formula & space group & functional & result \\
\hline
Ag3As & Pm-3m & DFT-r2SCAN & unscreened plasma energy of free electrons 7.03 eV; lowest plasmon 11.46 eV; plasmonic quality −ε1/ε2 at 633 nm 0.30; sunlight absorbed by an opaque piece 33 %; daylight through a 10 nm film 34 %; mean interband ε2 from 800 to 2500 nm 12 \\
tetragonal MnRu2Zn & P4/mmm & DFT-r2SCAN & unscreened plasma energy of free electrons 4.76 eV; least unscreened plasma energy over polarisations 2.63 eV; lowest plasmon 17.78 eV; plasmonic quality −ε1/ε2 at 633 nm 0.28; sunlight absorbed by an opaque piece 35 %; daylight through a 10 nm film 17 % \\